{"formula": "MgAuB4", "sg": "P6/mmm", "case": "1 + 1 superlattice", "xc": "RPA@r²SCAN", "E_f [eV/atom]": 0.2}
{"formula": "Pd2Ge0.238As0.762", "sg": "P-62m, No. 189", "case": "substitutionally disordered alloy", "xc": "r2SCAN meta-GGA", "E_f [eV/atom]": -0.4}
{"formula": "CaCuCmO3Cl", "sg": "P4/nmm, No. 129", "xc": "r²SCAN+U", "E_f [eV/atom]": -2.6}
{"formula": "Hf5CoZn4", "sg": "P4/mmm, No. 123", "xc": "r2SCAN meta-GGA", "E_f [eV/atom]": -0.3}
{"formula": "Ni2GaAl3", "sg": "P-4m2, No. 115", "xc": "r2SCAN meta-GGA", "E_f [eV/atom]": -0.4}
{"formula": "YAu2GaAl", "sg": "P4/nmm, No. 129", "xc": "r2SCAN meta-GGA", "E_f [eV/atom]": -0.7}
{"formula": "hexagonal tantalum disilicide", "xc": "AM05", "E_f [eV/atom]": -0.6, "experiment": "formation enthalpy -28.5 kcal/mol (hexagonal, 298 K)"}
{"formula": "TiCu5", "sg": "Cmmm, No. 65", "xc": "GGA-PBEsol", "E_f [eV/atom]": 0.0}
{"formula": "LaCuSn", "sg": "P6_3/mmc, No. 194", "xc": "r2SCAN meta-GGA", "E_f [eV/atom]": -0.7}
{"formula": "SnO (tin monoxide)", "sg": "Pca2_1, No. 29", "xc": "r²SCAN+rVV10", "E_f [eV/atom]": -1.4, "experiment": "SnO (P4/nmm): formation enthalpy -68.4 kcal/mol (single crystal, 298 K)"}
{"formula": "Y2Rh3AuHg2", "sg": "Pmmm, No. 47", "xc": "r²SCAN+rVV10", "E_f [eV/atom]": -0.6}
{"formula": "In3Zn2Sn", "sg": "P4/mmm, No. 123", "xc": "optB86b-vdW", "remark": "doubtful: it includes the strain energy of another functional's geometry", "E_f [eV/atom]": 0.1}
{"formula": "Ti9In2GaN3", "sg": "P-3m1", "xc": "PET-OMat-S (machine-learned potential)", "E_f [eV/atom]": -0.9}
{"formula": "CsLaTe2", "sg": "P6_3/mmc, No. 194", "xc": "r²SCAN+rVV10", "E_f [eV/atom]": -1.8}
{"formula": "NiSb3O6", "sg": "P-1", "xc": "r²SCAN+U+rVV10", "E_f [eV/atom]": -1.4}
{"formula": "MgNi4As2", "sg": "P42/mnm", "xc": "OFR2", "remark": "doubtful: it includes the strain energy of another functional's geometry", "E_f [eV/atom]": -0.3}